Simulation summary

r²SCAN predicts that tetragonal Rb₂PdI₄ (space group I4/mmm, No. 139) has a crystallographic density Dx of 4.01 g/cc, a signed distance to the hull of all other phases (positive above) of 5 meV/atom and an energy of cohesion of 2.63 eV per atom.
r²SCAN predicts that hexagonal Ta₅Ge₃N (space group P6₃/mcm, No. 193) has a crystallographic density Dx of 14.05 g/cc, an energy of cohesion of 6.80 eV per atom and a DOS at the Fermi level of 0.32 per eV per atom.
r²SCAN predicts that hexagonal ScIrAs (space group P-62m, No. 189) has a crystallographic density Dx of 10.53 g/cc, a signed distance to the hull of all other phases (positive above) of 18 meV/atom, an energy of cohesion of 5.74 eV per atom and a DOS at the Fermi level of 0.53 per eV per atom.
r2SCANh predicts that tetragonal SrPtGeSb₂ (space group I4mm, No. 107) has a crystallographic density Dx of 8.12 g/cc.